First-principles data

Formula; Symmetry; Method; Remark; Result; experiment
cobalt(II) oxide; P63mc, #186; r2SCAN+U; -; "maximum magnetic moment on an individual atom 2.45 μB; μ0M 0.00 T; energy change from FM to the most stable non-FM ordering -74 meV per magnetic atom"; CoO (NaCl type, Fm-3m): ordered moment = 3.8 μB (for Co, extrapolated to 0 K)
Mn2Ni3RuGa2; R3m, #160; r2SCAN; -; "maximum magnetic moment on an individual atom 3.68 μB; μ0M 1.15 T; absolute DOS spin polarization at EF 18 %; energy change from FM to the most stable non-FM ordering 25 meV per magnetic atom"; -
Li3UF6; P4mm, #99; r2SCAN+U; the magnetic order is undecided; "maximum magnetic moment on an individual atom 2.49 μB; μ0M 0.29 T; energy change from FM to the most stable non-FM ordering 0.0 meV per magnetic atom"; -
Cs6Cr5S8; Cm; r2SCAN; -; "maximum magnetic moment on an individual atom 3.19 μB; μ0M 0.00 T; energy change from FM to the most stable non-FM ordering -307 meV per magnetic atom"; -
Ba2OsO5; P4/mmm; r2SCAN; -; "maximum magnetic moment on an individual atom 0.72 μB; μ0M 0.00 T; energy change from FM to the most stable non-FM ordering -115.6 meV per magnetic atom"; -
Rb2KCrF6; Fm-3m, #225; r2SCAN+U; -; "maximum magnetic moment on an individual atom 2.41 μB; μ0M 0.20 T; energy change from FM to the most stable non-FM ordering 0.0 meV per magnetic atom"; -
Cs3CoFeO5; Pc, #7; r2SCAN+rVV10; -; "maximum magnetic moment on an individual atom 3.24 μB; μ0M 0.00 T; energy change from FM to the most stable non-FM ordering -406 meV per magnetic atom"; -
CeCo2Ni3; Cmmm, #65; r2SCAN; -; "maximum magnetic moment on an individual atom 1.58 μB; μ0M 0.46 T; absolute DOS spin polarization at EF 65 %"; -
ZrFe3Co2; Imm2, #44; r2SCAN; -; "maximum magnetic moment on an individual atom 3.15 μB; μ0M 1.56 T; absolute DOS spin polarization at EF 40 %; energy change from FM to the most stable non-FM ordering 190 meV per magnetic atom"; -
CrRhTe; F-43m, #216; PBEsol; -; "maximum magnetic moment on an individual atom 3.00 μB; μ0M 0.63 T; absolute DOS spin polarization at EF 91 %; energy change from FM to the most stable non-FM ordering 88 meV per magnetic atom"; -
Li2MnSeS; I212121; r2SCAN; -; "maximum magnetic moment on an individual atom 4.16 μB; μ0M 0.00 T; energy change from FM to the most stable non-FM ordering -107 meV per magnetic atom"; -
MnSnO4; P2/c, #13; r2SCAN; -; "maximum magnetic moment on an individual atom 2.46 μB; μ0M 0.00 T; energy change from FM to the most stable non-FM ordering -3 meV per magnetic atom"; -